We ran vdW-DF3-opt2 on rhombohedral InSbO3 (No. 148) and found that its net moment m per formula unit is 0.00 μB.

When Cs3AgO (P63/mmc) is calculated with r2SCAN+rVV10, the total moment μ_tot is 0.00 μB per formula unit.

When CrB-type YCo (No. 63) is calculated with r²SCAN, the total magnetic moment is 0.00 μB per formula unit.

When orthorhombic LiMgCr6GaC3 (No. 40) is calculated with r²SCAN (remark: the magnetic order is undecided), the net magnetic moment is 0.00 μB/formula unit.

When tetragonal intermetallic Mo2CoRu (No. 139) is calculated with r²SCAN, the total spin moment is 0.00 μB/formula unit.

When monoclinic Na2Sn3GeAs4 (No. 8) is calculated with r2SCAN+rVV10, the magnetic moment per formula unit is 0.00 μB.

We ran r²SCAN on tetragonal strontium cobalt nitride Sr2CoN2 (No. 139) and found that its magnetic moment is 0.00 μB per formula unit.

When GaSeCl7 (R3m) is calculated with r2SCAN+D4, the total magnetic moment per formula unit is 0.00 μB.

When cubic niobium gallium germanide Nb12GaGe3 (No. 202) is calculated with r²SCAN (remark: the magnetic order is undecided), the total magnetic moment is 1.78 μB per formula unit.

We ran r²SCAN on hexagonal intermetallic BaPt5 (No. 191) and found that its total spin moment per formula unit is 0.00 μB.

We ran LDA on Sc2MnAgC (P4/mmm) (remark: not the ground state) and found that its total moment μ_tot is 0.00 μB per formula unit.

We ran r²SCAN on triclinic CdGe2O5 (No. 2) and found that its total spin moment is 0.00 μB/formula unit.

We ran r²SCAN on monoclinic RbTa(PO4)2 (No. 12) and found that its magnetic moment per formula unit is 0.00 μB.

When CsCu6 (P-3m1) is calculated with r2SCAN+rVV10, the total spin moment per formula unit is 0.00 μB.

When rhombohedral manganese platinum antimonide MnPt3Sb8 (No. 148) is calculated with r²SCAN, the net moment per formula unit is 0.00 μB.

When orthorhombic intermetallic MnCo5Al6 (No. 65) is calculated with GGA-PBEsol, the magnetic moment is 1.04 μB per formula unit.

We ran r²SCAN on tetragonal intermetallic FePt2Co (No. 123) and found that its magnetic moment is 5.96 μB per formula unit.

We ran r2SCAN+rVV10 on tetragonal cobalt nickel zinc nitride Co2NiZnN (No. 123) and found that its net magnetic moment is 3.10 μB per formula unit.

When cubic molybdenum cobalt silicide MoCoSi (No. 216) is calculated with GGA-PBE (remark: another spin order may be lower), the total spin moment is 0.69 μB/formula unit.

We ran r2SCAN+rVV10 on monoclinic CuSbS2 (No. 15) and found that its net magnetic moment is 0.00 μB/formula unit.

We ran r²SCAN on tetragonal intermetallic Mn2CoRh9 (No. 123) and found that its total magnetic moment per formula unit is 0.00 μB.

When delafossite LuAgO2 is calculated with r²SCAN, the total moment μ_tot is 0.00 μB per formula unit.

When orthorhombic VClBr3 (No. 31) is calculated with LDA (remark: another spin order may be lower), the magnetic moment is 1.0 μB/formula unit.

We ran r²SCAN on trigonal strontium lanthanum hydride Sr3LaH9 (No. 156) and found that its net magnetic moment is 0.00 μB per formula unit.